DFT results

r2SCAN shifted to the HSE06 gap run on monoclinic CuGaW2O8 (space group C2/c) finished: refractive index along the b axis at 589 nm = 3.17, n(589 nm) nearly ⊥ bc = 3.25, refractive index (589 nm, 5° from c) = 3.53
r2SCAN+rVV10 shifted to the HSE06 gap run on monoclinic Rb3Pr2HoTe6 (space group C2/m) finished: n(589 nm, E ⊥ ab) = 2.59, refractive index along the b axis at 589 nm = 2.90, refractive index n along [100] at λ = 589 nm = 2.90
r2SCAN shifted to the HSE06 gap run on rhombohedral ScCrS3 (space group R-3) finished: real part of the refractive index at 589 nm with the electric field perpendicular to c = 3.79, real part of the refractive index for E ∥ c at 589 nm = 3.80
r2SCAN+rVV10 shifted to the HSE06 gap run on monoclinic Lu2NBr3 (space group C2/m) finished: 589 nm refractive index along an indicatrix axis inclined at 21° to a = 2.11, refractive index along the b axis at 589 nm = 2.14, refractive index (589 nm, 54° from c) = 2.19